{"formula": "C12H20ClN5", "sg": "P-1", "xc": "r²SCAN+rVV10", "effective mass of holes in a direction inclined at 9° to [101] [m_0]": 7.6, "effective hole mass along a direction 5 degrees from the crystallographic b axis [m_0]": 17, "effective mass of holes in a direction inclined at 14° to [10−1] [m_0]": 25}